| compound | space group | case | theory | remark | result |
|---|---|---|---|---|---|
| orthorhombic Ga3 La1 O7 Sr1 | Cmm2 | - | r²SCAN | - | 5d-projected electron count per La site in the occupied bands 1.1; La 5d-band center vs. VBM (occupied states) -2.05 eV; 4f-projected electron count per La site in the occupied bands 0.2; La 4f-band center vs. VBM (occupied states) -1.24 eV; 4s-projected electron count per Ga site in the occupied bands 0.5; Ga 4s-band center vs. VBM (occupied states) -4.89 eV |
| monoclinic Li3 Nb1 O4 | P2/c | substitutional Cl on the O site (Cl_O), site 4g at 0.26 0.14 0.02, in the growth that favours it most | r2SCAN with HSE06 band edges | further charges may be stable | formation energy in the 0 charge state with the Fermi level at the valence band maximum 2.23 eV; formation energy in the -1 charge state with the Fermi level at the valence band maximum 6.54 eV |